[r2SCAN+rVV10] film of VP (10-10) on Ta2C (10-10): work per unit area to separate the interface into two free surfaces = 4.31 J m-2, shortest interfacial contact distance = 2.27 Å, work function difference (VP minus Ta2C) = 0.54 eV
[PBEsol+D3(BJ)] MgSnF6 (P312): formation energy from the elements = -2.94 eV atom⁻¹
[r²SCAN] CuVS3 (C222_1): volume per atom = 22.7 Å^3/atom
[r²SCAN] La10MgTi7O30 (P3): formation energy relative to the convex hull = 16 meV/atom, E_coh = 6.93 eV atom⁻¹, D_calc = 6.23 g/cm3
[r²SCAN] Ti4Ir5In (P4/mmm): D(E_F) = 1.01 per eV per atom
[PBEsol] ordered GaP0.4As0.2Sb0.4 (I-4m2), on the lattice of In5P2AsSb2: incompressibility = 19 GPa
[r²SCAN] MgHf6Rh5 (Immm): formation energy from the elements = -0.69 eV atom⁻¹
[PET-OMat-S (machine-learned potential)] Ti4AuSiN2 (P-6m2) (remark: without LO-TO splitting): highest-frequency Γ mode without LO–TO splitting = 582 cm^-1
[r2SCAN+rVV10] KYGeS3 (Pnma): magnetic moment = 0.00 μB/atom
[r2SCAN+U shifted to the HSE06 gap] CrUMoO6 (P-31c): theoretical energy difference ΔE (absorption onset minus band gap) = 0.17 eV, direct optical absorption onset E_onset at 10 μm⁻¹ = 2.23 eV, α at 589 nm (direct transitions only) = 1.4 per μm, ideal solar cell efficiency for a 0.5 μm thick absorber with direct absorption only = 22.1 %
[r2SCAN + spin-orbit coupling] BiAl2Se4 (P4/nnc), holes: thermoelectric power (TEP) at 600 K with doping of 1e+18 per cubic centimetre = 772 μV K⁻¹, thermoelectric power (TEP) at 600 K with doping of 1e+19 per cubic centimetre = 573 μV K⁻¹, thermoelectric power (TEP) at 600 K with doping of 1e+20 per cubic centimetre = 375 μV K⁻¹, thermoelectric power (TEP) at 600 K with doping of 1e+21 per cubic centimetre = 177 μV K⁻¹
[r2SCAN+U] Rb2CrPu3O12 (C2/m): EFG tensor eigenvalue V_zz for Rb = -0.70 ×10²¹ V/m², quadrupole asymmetry parameter for rubidium = 0.45, magnitude of e²qQ/h at the Rb site = 2.25 MHz, position of the highest-frequency peak in the rubidium NQR spectrum = 1.16 MHz, EFG tensor eigenvalue V_zz for Cr = 2.22 ×10²¹ V/m², quadrupole asymmetry parameter for chromium = 0.34